DFT results

When BaC<sub>2</sub>Ru<sub>2</sub> in I4/mmm, No. 139 is calculated with HSE, the unit cell volume is 162.7 Å³, the number of atoms in the cell is 10 and the volume per atom is 16.27 Å³. We ran HISS on HfNbRuZn in I4/mmm, No. 139 and found that its volume of the unit cell is 263.6 Å³ and its number of formula units Z is 4. When beta-GaS in P6<sub>3</sub>/mmc, No. 194 is calculated with rev-vdW-DF2, the cell volume V is 173.4 Å³ and the number of formula units Z is 4. When V3InN in Cmcm is calculated with r²SCAN, the unit cell volume is 269.6 Å³ and the number of formula units Z is 4.